Simulation summary

crystal; symmetry; system; method; remark; E_f [eV]
Sc4RhZnGa2; R-3m; neutral Zn vacancy, 32-atom cell, from the pure elements; DFT (LDA); doubtful: it includes the strain energy of another functional's geometry; 1.58
ordered Sc0.2In0.4Al0.4N; Cm, no. 8; neutral In vacancy (site 1 of 2), 30-atom supercell, elemental reference states; DFT-HSE06; doubtful: it includes the strain energy of another functional's geometry; 5.75